Task: estimate the PBE result for tetragonal Pb2NbSnO6 (P4/mmm, #123).
Answer: unit-cell volume 140.1 Å³ and number of formula units Z 1

Task: estimate the MACE-MPA-0 (machine-learned potential) result for triclinic Sr2TlInBr5Cl (P1, #1).
Answer: unit-cell volume (Z = 1) 395.2 Å³

Task: estimate the PBEsol result for rhombohedral Pt4B (R-3m, #166).
Answer: volume of the conventional unit cell (hexagonal axes) 417.0 Å³ and number of atoms in the cell 30

Task: estimate the r2SCAN+U result for Fe2O3 (Ia-3).
Answer: unit cell volume 836.0 Å³, number of atoms in the cell 80 and volume per atom 10.45 Å³

Task: estimate the EAM (force field) result for orthorhombic TaAl3 (Cmmm, #65) (remark: doubtful: it relaxed to a cell whose proportions differ from the given one's by over 8%).
Answer: volume of the conventional unit cell 138.1 Å³, number of formula units Z 2 and volume per atom 17.26 Å³

Q: What does r2SCAN give for Sc4SnGeSe2 (P2/m)?
A: The unit cell volume is 176.5 Å³ and the number of atoms in the cell is 8.

Task: estimate the r2SCAN result for tetragonal Ta2RhCo (P4/mmm, #123).
Answer: cell volume 58.93 Å³ and number of formula units Z 1

Q: What does PBE+U give for orthorhombic VMn3O6 (Cmmm, #65)?
A: The unit cell volume is 222.2 Å³ and the number of atoms in the cell is 20.